DFT results

## In2Se2S (space group I41md)
r2SCAN+rVV10 results
bulk modulus B0: 20 GPa

## Mg6RhIr (space group Pmm2)
r2SCAN results
bulk modulus B0: 82 GPa

## HfSnSe3 (space group Pnma)
r2SCAN+rVV10 results
bulk modulus B0: 29 GPa

## As4Te3 (space group R-3m)
r2SCAN+rVV10 results
bulk modulus B0: 40 GPa

## TaMoIr2 (space group Cmmm)
PBEsol results
bulk modulus B0: 318 GPa

## ZrNbFe3Ga (space group P-3m1)
r2SCAN results
bulk modulus B0: 150 GPa

## CaI2 (space group P-3m1)
r2SCAN+rVV10 results
bulk modulus B0: 14 GPa

## YInSeS (space group P-6m2)
r2SCAN+rVV10 results
bulk modulus B0: 46 GPa

## TiIrGe (space group P-6m2)
r2SCAN results
bulk modulus B0: 209 GPa

## CrNiAl2 (space group P4/mmm)
r2SCAN results
bulk modulus B0: 125 GPa

## barium orthostannate (space group Pbam)
PBEsol results
bulk modulus B0: 99 GPa

## Lu3BC3 (space group Cmcm)
r2SCAN results
bulk modulus B0: 131 GPa

## AlWSi2ON4F (space group R3m)
r2SCAN results
bulk modulus B0: 92 GPa

## CuSiO3·H2O (space group R-3)
r2SCAN results
bulk modulus B0: 100 GPa

## Ac2S2Te (space group P-3m1)
PET-MAD-S 1.6+D3(BJ) (machine-learned potential) results
bulk modulus B0: 48 GPa

## Eu4Ir (space group I41/amd)
r2SCAN results
bulk modulus B0: 26 GPa